Iridium-193 Mössbauer spectra of Bi2Ir (space group #14) was studied in r2SCAN+rVV10, where its chemical isomer shift of Ir relative to iridium metal equals -0.71 mm/s.